Cr7Al (I4/mmm)
functional: PBEsol+DMFT
coefficient of the T-linear term in the electronic heat capacity: 15.072 mJ/(mol K²)

BaGd2O4 (No. 227)
functional: r2SCAN
heat capacity C_v at 50 K: 35.7 J/(mol K)
heat capacity C_v at 100 K: 77.7 J/(mol K)
heat capacity C_v at 200 K: 129.5 J/(mol K)
heat capacity C_v at 298 K: 150.5 J/(mol K)
heat capacity C_v at 600 K: 168.0 J/(mol K)
heat capacity C_v at 1000 K: 172.2 J/(mol K)

SrCa2WN4 (No. 31)
functional: r2SCAN
heat capacity C_v at 50 K: 31.2 J/(mol K)
heat capacity C_v at 100 K: 72.8 J/(mol K)
heat capacity C_v at 200 K: 127.2 J/(mol K)
heat capacity C_v at 298 K: 154.4 J/(mol K)
heat capacity C_v at 600 K: 184.8 J/(mol K)
heat capacity C_v at 1000 K: 193.6 J/(mol K)

Ag2Sb3S6 (No. 12)
functional: r2SCAN
convex hull distance ΔE_hull: 63 meV atom⁻¹
E_coh per atom: 3.03 eV/atom
DOS at E_F: 0.43 per eV per atom
unenhanced Sommerfeld coefficient γ: 11.1 mJ/(mol K²)
ρ: 5.18 g/cm3
formation energy per atom including spin-orbit coupling: -0.189 eV/atom

glassy Ti0.7Nb0.3O2.15
functional: r2SCAN+rVV10
remark: a learned potential made the glass
phonon entropy at room temperature: 2.14 k_B per atom
zero-point vibrational energy: 73.9 meV atom⁻¹

V2W (No. 194), (10-10) facet, 4.2 Å thick film
functional: PBEsol+DMFT
coefficient of the T-linear term in the electronic heat capacity: 19.794 mJ/(mol K²)

SrIrCoO6 (P312)
functional: PBEsol+DMFT
coefficient of the T-linear term in the electronic heat capacity: 7.758 mJ/(mol K²)

Hf2MoSi2 (No. 127)
functional: r2SCAN, harmonic
high-to-low edge ratio of the lowest-lying vibrational band gap at the r2SCAN level (1 if no gap opens): 1.14
r2SCAN zero-point vibrational energy: 43.3 meV atom⁻¹
S_vib(298 K, r2SCAN): 136.5 J/(mol K)

PtPdCu3 (No. 44)
functional: PBEsol+DMFT
coefficient of the T-linear term in the electronic heat capacity: 4.860 mJ/(mol K²)

ScPt2In (Fm-3m)
functional: r2SCAN
convex hull distance ΔE_hull: 12 meV atom⁻¹
E_coh per atom: 5.46 eV/atom
DOS at E_F: 0.43 per eV per atom
unenhanced Sommerfeld coefficient γ: 4.04 mJ/(mol K²)
ρ: 13.01 g/cm3
formation energy per atom including spin-orbit coupling: -0.972 eV/atom

BaRuPF (No. 129), +1% axial strain in the [100] direction
functional: PBEsol+DMFT
coefficient of the T-linear term in the electronic heat capacity: 3.520 mJ/(mol K²)

Na2HfReO6 (No. 87)
functional: r2SCAN
convex hull distance ΔE_hull: 37 meV atom⁻¹
E_coh per atom: 5.77 eV/atom
DOS at E_F: 0.24 per eV per atom
unenhanced Sommerfeld coefficient γ: 5.7 mJ/(mol K²)
ρ: 7.05 g/cm3
formation energy per atom including spin-orbit coupling: -2.452 eV/atom

Pd6Au5Al (No. 65)
functional: r2SCAN
convex hull distance ΔE_hull: 7 meV atom⁻¹
E_coh per atom: 4.06 eV/atom
DOS at E_F: 0.27 per eV per atom
unenhanced Sommerfeld coefficient γ: 7.8 mJ/(mol K²)
ρ: 14.34 g/cm3
formation energy per atom including spin-orbit coupling: -0.287 eV/atom

Y5PdS4 (No. 12)
functional: r2SCAN
convex hull distance ΔE_hull: 22 meV atom⁻¹
E_coh per atom: 5.62 eV/atom
DOS at E_F: 0.45 per eV per atom
unenhanced Sommerfeld coefficient γ: 10.5 mJ/(mol K²)
ρ: 5.16 g/cm3

Cu2HgO4 (I41/a)
functional: r2SCAN, harmonic
high-to-low edge ratio of the lowest-lying vibrational band gap at the r2SCAN level (1 if no gap opens): 1.18
r2SCAN zero-point vibrational energy: 63.9 meV atom⁻¹
S_vib(298 K, r2SCAN): 151.2 J/(mol K)

MoSn2S5Se (No. 156)
functional: PBEsol+DMFT
coefficient of the T-linear term in the electronic heat capacity: 4.725 mJ/(mol K²)

BaCuPu2N4 (Cmcm)
functional: r2SCAN
convex hull distance ΔE_hull: 0.0 meV atom⁻¹
E_coh per atom: 5.02 eV/atom
DOS at E_F: 0.18 per eV per atom
unenhanced Sommerfeld coefficient γ: 3.52 mJ/(mol K²)
ρ: 10.16 g/cm3
formation energy per atom including spin-orbit coupling: -1.106 eV/atom

Sr2CaS3 (P-3m1)
functional: r2SCAN
entropy at 298.15 K: 191.16 J/(mol K)

Ba2ZnGe3 (No. 194)
functional: r2SCAN
convex hull distance ΔE_hull: 18 meV atom⁻¹
E_coh per atom: 3.47 eV/atom
DOS at E_F: 0.15 per eV per atom
unenhanced Sommerfeld coefficient γ: 2.16 mJ/(mol K²)
ρ: 5.56 g/cm3

Ca5Sn4 (No. 62)
functional: r2SCAN
convex hull distance ΔE_hull: 29 meV atom⁻¹
E_coh per atom: 3.33 eV/atom
DOS at E_F: 0.81 per eV per atom
unenhanced Sommerfeld coefficient γ: 17.19 mJ/(mol K²)
ρ: 4.02 g/cm3
formation energy per atom including spin-orbit coupling: -0.730 eV/atom

Na3MoCl6 (P-31c)
functional: r2SCAN+U+rVV10
vibrational entropy at 50 K: 43 J/(mol K)
vibrational entropy at 100 K: 124 J/(mol K)
vibrational entropy at 200 K: 257 J/(mol K)
vibrational entropy at 298 K: 348 J/(mol K)
vibrational entropy at 600 K: 516 J/(mol K)
vibrational entropy at 1000 K: 642 J/(mol K)

YScSiO5 (C2/c)
functional: first-order quasi-harmonic phonons in HSE06 (with r2SCAN's k-mesh correction)
orientationally averaged CLTE at room temperature calculated with HSE06: 5.5 ppm/K
HSE06 mean CLTE, 300 K to 1000 K: 6.8 ppm/K
HSE06-calculated mean Grüneisen constant at room temperature: 0.90
HSE06-calculated thermal pressure slope α_V·K_T at room temperature: 2.10 MPa/K
Reuss bulk modulus B_R at room temperature (HSE06): 126.3 GPa
isobaric molar heat capacity at room temperature using the HSE06 hybrid functional: 141.6 J/(mol K)

MgPuS2 (No. 164)
functional: r2SCAN
convex hull distance ΔE_hull: 37 meV atom⁻¹
E_coh per atom: 4.61 eV/atom
DOS at E_F: 0.10 per eV per atom
unenhanced Sommerfeld coefficient γ: 0.96 mJ/(mol K²)
ρ: 6.90 g/cm3
formation energy per atom including spin-orbit coupling: -1.873 eV/atom

NiCo16FeS16 (P4/mmm)
functional: r2SCAN
convex hull distance ΔE_hull: 72 meV atom⁻¹
E_coh per atom: 4.31 eV/atom
DOS at E_F: 0.30 per eV per atom
unenhanced Sommerfeld coefficient γ: 23.8 mJ/(mol K²)
ρ: 5.63 g/cm3

Ag4Au3Sn (No. 71)
functional: r2SCAN
convex hull distance ΔE_hull: 77 meV atom⁻¹
E_coh per atom: 3.13 eV/atom
DOS at E_F: 0.30 per eV per atom
unenhanced Sommerfeld coefficient γ: 5.68 mJ/(mol K²)
ρ: 12.98 g/cm3
formation energy per atom including spin-orbit coupling: 0.000 eV/atom

Au4Al2Sn (No. 166)
functional: r2SCAN
convex hull distance ΔE_hull: 63 meV atom⁻¹
E_coh per atom: 3.68 eV/atom
DOS at E_F: 0.25 per eV per atom
unenhanced Sommerfeld coefficient γ: 4.13 mJ/(mol K²)
ρ: 11.86 g/cm3
formation energy per atom including spin-orbit coupling: -0.247 eV/atom

La2PdGa2 (No. 12)
functional: r2SCAN
convex hull distance ΔE_hull: 49 meV atom⁻¹
E_coh per atom: 4.31 eV/atom
DOS at E_F: 0.64 per eV per atom
unenhanced Sommerfeld coefficient γ: 7.60 mJ/(mol K²)
ρ: 6.94 g/cm3

rocksalt sodium fluoride (NaF)
functional: r2SCAN, quasi-harmonic to first order, at constant pressure, with the electrons' part, if any
C_p(300 K) from r2SCAN: 46.8 J/(mol K)
experimental value: heat capacity = 46.85 J/(mol K) (298 K)

scandium monoselenide (ScSe) (No. 187)
functional: PBEsol
lowest optical-branch frequency at the BZ center (negative for an imaginary mode): 230.7 1/cm
average linear thermal expansion coefficient at room temperature: 11.65 ppm/K
α_⊥c(300 K): 12.29 ppm/K
α_c at room temperature: 10.38 ppm/K
Grüneisen coefficient at a temperature of 300 K: 1.530
Cp (300 K): 49.26 J/(mol K)

YbCuSb (No. 194)
functional: r2SCAN
convex hull distance ΔE_hull: 0.0 meV atom⁻¹
E_coh per atom: 3.60 eV/atom
DOS at E_F: 0.25 per eV per atom
unenhanced Sommerfeld coefficient γ: 1.80 mJ/(mol K²)
ρ: 8.89 g/cm3
formation energy per atom including spin-orbit coupling: -0.766 eV/atom

Zr2Ag3Al2 (No. 65)
functional: r2SCAN
convex hull distance ΔE_hull: 103 meV atom⁻¹
E_coh per atom: 4.10 eV/atom
DOS at E_F: 0.43 per eV per atom
unenhanced Sommerfeld coefficient γ: 7.07 mJ/(mol K²)
ρ: 7.21 g/cm3

TlGaTe2 (I4/mcm)
functional: r2SCAN+rVV10
heat capacity C_v at 50 K: 58.8 J/(mol K)
heat capacity C_v at 100 K: 82.4 J/(mol K)
heat capacity C_v at 200 K: 94.4 J/(mol K)
heat capacity C_v at 298 K: 97.2 J/(mol K)
heat capacity C_v at 600 K: 99.2 J/(mol K)
heat capacity C_v at 1000 K: 99.6 J/(mol K)